Simulation summary

When Ta3CuC2 (P63/mmc, No. 194) is calculated with DFT (r2SCAN), the unit cell volume is 154.8 Å³, the number of atoms in the cell is 12 and the volume per atom is 12.90 Å³.
When HfVGe (P4/nmm, No. 129) is calculated with r²SCAN+SOC, the unit cell volume is 98.25 Å³ and the number of formula units Z is 2.
When Mg15Ni14O32 (R32, No. 155) is calculated with r²SCAN+U, the unit cell volume (hexagonal axes, 183 atoms) is 1728 Å³.
We ran MEAM (force field) on ferrite (Fe) and found that its unit cell volume is 23.48 Å³ and its number of atoms in the cell is 2.
We ran r²SCAN+rVV10 on La4SbSe2S (Imma) and found that its unit cell volume is 931.5 Å³ and its number of atoms in the cell is 32.
We ran PET-OMAD-S (machine-learned potential) on Hf2ZrTiO8 (I-42m) and found that its unit cell volume is 258.2 Å³ and its number of atoms in the cell is 24.
We ran DFT (r2SCAN) on Y3SbO3 (Pnma, No. 62) and found that its unit cell volume is 1039 Å³ and its number of atoms in the cell is 56.
We ran DFT (r2SCAN) on K3CuF6 (P-1, No. 2) and found that its unit cell volume is 159.6 Å³ and its number of formula units Z is 1.
When Y2Fe4Si3Ge (Amm2, No. 38) is calculated with PET-OMat-S (machine-learned potential), the unit cell volume is 303.5 Å³ and the number of formula units Z is 2.
When Ag2SnBr6 (Fm-3m) is calculated with DFT (PBE), the unit cell volume (Z = 4) is 1150 Å³.
We ran r²SCAN+rVV10 on Ti3TaIn2 (P4/mmm) and found that its unit cell volume is 110.2 Å³, its number of formula units Z is 1 and its volume per atom is 18.37 Å³.
When ordered Ta1.5Nb1.5Pt (R32, No. 155) is calculated with SOGGA, the unit cell volume (hexagonal axes) is 402.5 Å³ and the number of atoms in the cell is 24.